Computed values

With EAM (force field), we obtain for CoAg2Al (P3m1) a cell volume V of 62.08 Å³, a number of formula units Z of 1 and a volume per atom of 15.52 Å³. Calculations on H1 I1 Ti1 (P6_3/mmc, hexagonal) with DFT-PBE (remark: doubtful) yield a cell volume V (6 atoms) of 149.1 Å³ and a volume per atom of 24.84 Å³. With DFT (r2SCAN), we obtain for Cu2Ge2O5 (R-3m) a cell volume V (hexagonal axes) of 345.9 Å³ and a number of formula units Z of 3. Calculations on C1 S1 Se1 Y4 (Imma, orthorhombic) with DFT-PBEsol yield a cell volume V of 644.6 Å³ and a number of formula units Z of 4. Calculations on Co1 Nb1 Ta1 (Imma, orthorhombic) with hybrid DFT (HSE06) yield a cell volume V of 186.4 Å³ and a number of atoms in the cell of 12. Calculations on Ba3 O4 Sr1 (Pm-3m, cubic) with MACE-MPA-0 (machine-learned potential) yield a cell volume V of 167.0 Å³ and a number of formula units Z of 1. With DFT (r2SCAN), we obtain for scheelite-type PbWO4 (I41/a) a cell volume V of 361.4 Å³, a number of atoms in the cell of 24 and a volume per atom of 15.06 Å³. Calculations on Cs1 H2 K1 Pt1 (R3m, rhombohedral) with DFT (LDA) yield a cell volume V (hexagonal axes, 15 atoms) of 388.9 Å³ and a volume per atom of 25.92 Å³. Calculations on Ca(OH)Br (P3m1) with rev-vdW-DF2 yield a cell volume V (4 atoms) of 69.16 Å³. Calculations on K3H2F (Immm) with hybrid DFT (HSE06) yield a cell volume V (12 atoms) of 256.6 Å³. Calculations on Ge5 S1 Se1 Te3 (Cm, monoclinic) with DFT (r2SCAN) yield a cell volume V of 516.4 Å³ and a number of formula units Z of 2. Calculations on TiNi5Zn2 (I4/mmm) with DFT (r2SCAN) yield a cell volume V (16 atoms) of 184.2 Å³ and a volume per atom of 11.51 Å³. Calculations on Ga1 S1 Te1 (P2_1/c, monoclinic) with revTPSS yield a cell volume V of 289.0 Å³, a number of atoms in the cell of 12 and a volume per atom of 24.08 Å³. With hybrid DFT (HSE06), we obtain for AlNbO4 (Cmmm) a cell volume V (12 atoms) of 122.8 Å³. Calculations on Ba3 Bi1 N1 (P6_3/mmc, hexagonal) with PET-OMAD-S+D3(BJ) (machine-learned potential) yield a cell volume V of 311.2 Å³ and a number of atoms in the cell of 10. With DFT (r2SCAN), we obtain for Hf1 S2 Te3 Zr2 (R-3m, rhombohedral) a cell volume V (hexagonal axes, Z = 6) of 1279 Å³ and a volume per atom of 26.64 Å³.